First-principles data

| compound | symmetry | theory | remark | result |
|---|---|---|---|---|
| Sr₃LuRhO₆ | R3̄c, #167 | DFT (r2SCAN) | - | energy of formation -2.83 eV per atom |
| TlCu₂TcCl₈ | P1̄, #2 | r²SCAN+rVV10 shifted to the HSE06 gap | - | refractive index at long wavelengths 2.40; electronic permittivity 5.74; refractive index at 589 nm 2.38; birefringence at long wavelengths 0.472; birefringence at 589 nm 0.441; onset of direct absorption at 1 per μm 0.98 eV |
| Tl2CuCdBr6 | I4/m | r²SCAN+rVV10 | - | electron density of states mass 4.2 m_e; effective density of conduction states at 300 K 2.2e+20 per cm³; distance to the next conduction band of its spin 2.48 eV; hole mass 2.2 m_e; hole density of states mass 4.1 m_e; effective density of valence states at 300 K 2e+20 per cm³ |
| YAgP₂Se₆ | P3̄1c, #163 | r²SCAN+rVV10 and r²SCAN | - | strongest Raman line 218 cm-1; strongest Raman line percent of area 38; strongest Raman line efficiency 4700 ×10⁻⁹ per cm per sr; total Raman efficiency 12000 ×10⁻⁹ per cm per sr; mean electronic permittivity 6.84 |
| crystalline MoWC₂ gate on a-HfO₂ | - | r²SCAN with HSE06 band edges | a learned potential made the glass; doubtful | hole barrier 3.839 eV |
| RbBe₂ScCl₈ | R3̄, #148 | r²SCAN + spin-orbit coupling | - | valence spin splitting 0.00 meV; valence spin splitting coefficient α 0.00 eV Å; conduction spin splitting 0.00 meV; conduction spin splitting coefficient α 0.00 eV Å |
| BiWSbO₆ | C2, #5 | DFT (r2SCAN) | - | electron Frohlich coupling 3.31; electron polaron binding 192 meV; hole Frohlich coupling 3.68; hole polaron binding 214 meV |
| Sc2Zn2In | P4/mbm | DFT (r2SCAN) | - | reflectance (450 nm) 45 %; reflectance (550 nm) 54 %; reflectance (633 nm) 56 %; reflectance (650 nm) 56 % |
| NaOsF₆ | R3̄m, #166 | HSE12 | without LO-TO splitting | top optical phonon 712 cm⁻¹ |
| BaHCl(101) [P4/nmm] on top of KTaO₃(110) [Pm3̄m] | - | r²SCAN+rVV10 | - | work of separation 1.18 J/m²; shortest distance across 1.87 Å; interface dipole -0.16 eV |
| Zn₄AsNCl₂ | I4̄, #82 | DFT (r2SCAN) | - | volume 19.8 Å³ per atom |
| Ca₅In₂ | Ibam, #72 | DFT (r2SCAN) | - | shear modulus 19.6 GPa; Young's modulus 47.8 GPa; Poisson ratio 0.22; density 3.07 g/cm³; hydrostatic bulk modulus 28.4 GPa; universal anisotropy index 0.21 |